Computed values

1. CaGa12O19 (P63mc, no. 186): DFT (r2SCAN) cell volume V 659.2 Å³, number of atoms in the cell 64
2. Ca2O6Rb3Sb (C2/m, no. 12): DFT (r2SCAN) cell volume V (Z = 2) 389.0 Å³
3. Au2InSeS2 (Cc): PET-OMAD-S (machine-learned potential) unit cell volume (Z = 4) 538.3 Å³
4. S2Se2TeZn5 (I-4m2, no. 119): PET-OMat-S (machine-learned potential) volume of the conventional unit cell 466.0 Å³, number of atoms in the cell 20
5. O8Sr2V3Y (P4/mmm, no. 123): PBE+U volume of the unit cell (14 atoms) 184.4 Å³
6. CaGeO3 wollastonite (P-1): r2SCANh unit cell volume 431.7 Å³, number of atoms in the cell 30, volume per atom 14.39 Å³
7. zinc-blende magnesium telluride: SevenNet-0 (machine-learned potential) cell volume V (Z = 4) 276.0 Å³, volume per atom 34.51 Å³
8. Br4FeI3 (Imm2, no. 44): r2SCAN+U+rVV10 unit cell volume 638.6 Å³, number of formula units Z 2